Calculations on C18H10FeN6Ni in Pnnm with r²SCAN+rVV10 yield a b-axis electron effective mass of 1.3 mₑ, an electron effective mass along c of 3.2 mₑ and an electron effective mass along the a axis of 4.2 mₑ.
Calculations on Mn2SiO4 in Pnma with r²SCAN+U yield a calculated E_g^dir of 2.80 eV.
With DFT-r2SCAN, we obtain for HfCoZn11 intermetallic in C2/m, No. 12 an absolute local spin moment on Co including SOC of 1.20 μB and a total spin magnetization with SOC of 1.27 μB per formula unit.
Calculations on GeTa3C3Sn in Amm2, No. 38 with DFT-r2SCAN yield a formation energy from the elements of 0.3 eV atom⁻¹.
With r²SCAN+rVV10, we obtain for amorphous 48.4ZrO2-31.6ZnO-14.7HfO2-5.3Ta2O5 (mol%) (remark: a learned potential made the glass) a density of 6.50 g/cm^3.
With DFT-r2SCAN, we obtain for manganese cobalt boride (MnCo2B2) in Cmmm, No. 65 a formation energy from the elements of -0.2 eV atom⁻¹.
Calculations on Ta2Ir5RuGe4 in I4/mmm (+1.6% biaxial strain in the (001) plane) with DFT-r2SCAN yield a density of states N(E) averaged over approximately E_F ± 0.4 eV of 0.516 states/eV per atom and an avg. in-plane stress (+ = tension) of 6.485 GPa.
With r²SCAN+rVV10, we obtain for ordered GaSb0.75P0.25 in P-43m, No. 215 a formation energy from the elements of -0.2 eV atom⁻¹.
Calculations on Rb2PbGeO4 in Pmmn, No. 59 with DFT-r2SCAN yield a formation energy relative to the convex hull of 25 meV atom⁻¹, a cohesive energy of 4.15 eV atom⁻¹, a density of 5.54 g/cm^3 and a formation energy with SOC of -1.675 eV atom⁻¹.
Calculations on n-type conduction in ZnIn2TeSe3 in P1, No. 1 with HSE06+SOC yield a thermopower at 300 K for a doping level of 1e+18 cm⁻³ of -253 μV K⁻¹, a thermopower at 300 K for a doping level of 1e+19 cm⁻³ of -93 μV K⁻¹ and a thermopower at 300 K for a doping level of 1e+20 cm⁻³ of -27 μV K⁻¹.
With DFT-r2SCAN, we obtain for strontium calcium iridium oxide (Sr3CaIrO6) in R-3c, No. 167 an orientation-averaged linear CTE (100 K) of 6.4 ×10⁻⁶ K⁻¹, an orientation-averaged linear CTE (200 K) of 10.3 ×10⁻⁶ K⁻¹, an orientation-averaged linear CTE (300 K) of 11.8 ×10⁻⁶ K⁻¹, an orientation-averaged linear CTE (400 K) of 12.5 ×10⁻⁶ K⁻¹, an orientation-averaged linear CTE (500 K) of 12.8 ×10⁻⁶ K⁻¹ and an orientation-averaged linear CTE (700 K) of 13.1 ×10⁻⁶ K⁻¹.
Calculations on Ca3Pd3Cu2 intermetallic in Cmcm, No. 63 with DFT-r2SCAN yield a CIE 1976 lightness of 76, a CIE 1976 a* coordinate of 1, a CIELAB b* of 8 and a chroma in the CIE L*a*b* colour space of 8.
With DFT-r2SCAN, we obtain for uranium rhenium silicide (U2Re3Si) in P63/mmc, No. 194 a maximum local moment m_max of 1.33 μB, a saturation magnetisation μ_0M_s of 0.00 T, a magnitude of the spin polarisation of the Fermi-level density of states of 0.00 % and a ferromagnetic stabilization energy relative to the lowest competing magnetic order of -18.6 meV per magnetic atom.
With vdW-DF-cx, we obtain for Ta2Cu3IrAl2 intermetallic in P4mm, No. 99 a density of states N(E) averaged over approximately E_F ± 0.2 eV of 0.464 states/eV per atom.
Calculations on LaHgGa2Al4 intermetallic in P4/mmm, No. 123 with MACE-MPA-0 (machine-learned potential) (remark: doubtful: it relaxed to a cell whose proportions differ from the given one's by over 8%) yield a lowest zone-center optical phonon frequency (negative if imaginary) of 27.47 cm-1.
Calculations on p-type transport in ErAgSn intermetallic in P63mc, No. 186 with r²SCAN+SOC (remark: The undoped crystal's own electrons and holes change the coefficient by 10 μV/K or more up to 10²⁰ per cm³ at 300 K, up to 10²⁰ at 600 K and up to 10²¹ at 900 K, and the second set's often at heavier doping and lower temperature too. Those values, of which some even have their sign reversed, hang on the overlap, and on giving electrons and holes the same relaxation time. r2SCAN can close a real gap. In the DFT code and without spin-orbit coupling, HSE06 gives these bands no gap) yield a maximum S²σ/τ at 300 K of 0.31 ×10¹⁰ W/(m K² s), a maximum S²σ/τ at 600 K of 0.83 ×10¹⁰ W/(m K² s) and a maximum S²σ/τ at 900 K of 1.5 ×10¹⁰ W/(m K² s).
With DFT-r2SCAN, we obtain for La2PdAg intermetallic in Amm2, No. 38 a La 5d partial density of states at the Fermi level per eV per La atom of 1.35, a La 4f partial density of states at the Fermi level per eV per La atom of 0.13, a Pd 4d partial density of states at the Fermi level per eV per Pd atom of 0.13 and an Ag 4d partial density of states at the Fermi level per eV per Ag atom of 0.058.
With r²SCAN+U+rVV10, we obtain for rubidium sodium manganese bromide (Rb3NaMn2Br9) in P-3m1, No. 164 a saturation magnetisation μ_0M_s of 0.23 T and a spin polarization ratio at the Fermi level of 100 %.
Calculations on the Sb_Ti defect in Ti2InN MAX phase (1 in every 16 substituted) with AM05 yield a density of states N(E) averaged over approximately E_F ± 0.4 eV of 0.563 states/eV per atom.
Calculations on ScNi6Cu6 in Immm with DFT-r2SCAN yield a nearest-neighbour spacing d(Ni–Ni) of 2.32 angstrom, a nearest-neighbour bond length d(Ni–Cu) of 2.37 angstrom, a nearest-neighbour spacing d(Cu–Cu) of 2.40 angstrom and a nearest-neighbour bond length d(Sc–Cu) of 2.85 angstrom.
With vdW-DF-C09, we obtain for VAu3 intermetallic in Pm-3m, No. 221 a V/N of 17 Å^3/atom.
Calculations on BaLa2Se4 in Pnma with r²SCAN+rVV10 yield a vibrational free energy at 50 K of 20 meV atom⁻¹, a vibrational free energy at 100 K of 14 meV atom⁻¹, a vibrational free energy at 200 K of -13 meV atom⁻¹, a vibrational free energy at 298 K of -51 meV atom⁻¹, a vibrational free energy at 600 K of -213 meV atom⁻¹ and a vibrational free energy at 1000 K of -488 meV atom⁻¹.
With r²SCAN+rVV10, we obtain for Cs2RbGaBi2 in Ibam a formation energy from the elements of -0.5 eV atom⁻¹.
With DFT-HSE06, we obtain for manganese zinc indium nitride (MnZn2InN) in P4/mmm, No. 123 a density of states N(E) averaged over approximately E_F ± 0.2 eV of 0.274 states/eV per atom, a spin polarisation near the Fermi level of 8.37 % and a maximum local spin moment of 3.996 μB.
Calculations on cobalt nitride (Co2N) in Pbcn, No. 60 with r²SCAN+SOC yield a magneto-crystalline anisotropy energy density K_MCA of 0.61 MJ/m³ and an E_MCA of 0.052 meV per magnetic atom.
With PET-OMat-S (machine-learned potential), we obtain for zirconium palladium silicide (Zr3PdSi3) in C2/m, No. 12 (remark: without LO-TO splitting) a highest Γ-point phonon frequency of 429 cm-1.
Calculations on DyMgSn intermetallic in I4/mmm, No. 139 with DFT-r2SCAN (remark: 4f levels left out) yield a bandgap calculated with spin–orbit coupling (SOC) of 0.00 eV.
Calculations on Sc6SnSi2Te3 in C2/m, No. 12 with DFT-PBEsol (remark: doubtful: it relaxed to a cell whose proportions differ from the given one's by over 8%) yield a V/N of 23 Å^3/atom.
With DFT-HSE06, we obtain for the (110) surface of CdP2 in Pna21 (ending in Cd over CdP2, from the bulk band edges) a surface ionisation energy of 5.2 eV.
Calculations on nickel indium oxide (Ni2In2O7) in Fd-3m, No. 227 with r²SCAN+U yield a V/N of 10 Å^3/atom.
Calculations on Rb2AgPBr6 in Fm-3m with r²SCAN+rVV10 yield a V/N of 30 Å^3/atom.
With r²SCAN+rVV10, we obtain for C15H12BrN3O in P21, No. 4 an effective mass of holes in the b direction of 2.6 mₑ and a hole mass along the a-axis of 3.4 mₑ.